Crystal & Functional & Volume of the unit cell [Å³] & Number of formula units Z & Volume per atom [Å³] \\
\hline
c-hafnium oxide & r²SCAN & 127.5 & 4 & 10.62 \\